DFT (r2SCAN) predicts that V-phase Sc2AlSi2 has a photon-energy span of the hyperbolic band of 0.00 eV, a C* of 3, a CIELAB L* of 78, an a* (+ red, − green) of -1, a CIELAB yellow-blue coordinate b* of -3 and a lowest principal plasma energy of 3.32 eV.
DFT (r2SCAN) predicts that Na4Li8Sn3Sb (space group R3m) has a photon-energy span of the hyperbolic band of 0.24 eV, a C* of 8, a CIELAB L* of 65, an a* (+ red, − green) of 0.00, a CIELAB yellow-blue coordinate b* of -8 and a lowest principal plasma energy of 0.63 eV.
DFT (r2SCAN) predicts that TiNb3Al2C2 (space group P3m1) has a photon-energy span of the hyperbolic band of 0.00 eV, a C* of 4, a CIELAB L* of 72, an a* (+ red, − green) of 3, a CIELAB yellow-blue coordinate b* of -2 and a lowest principal plasma energy of 1.92 eV.
r²SCAN+rVV10 predicts that Cu3SiTe4 (space group I-42m) has a photon-energy span of the hyperbolic band of 0.00 eV, a C* of 8, a CIELAB L* of 58, an a* (+ red, − green) of 3, a CIELAB yellow-blue coordinate b* of -7 and a lowest principal plasma energy of 3.15 eV.
DFT (r2SCAN) gives Hg2Ga3 (space group I-43d) a photon-energy span of the hyperbolic band of 0.00 eV, a C* of 1, a CIELAB L* of 93, an a* (+ red, − green) of 1, a CIELAB yellow-blue coordinate b* of 1 and a lowest principal plasma energy of 4.26 eV.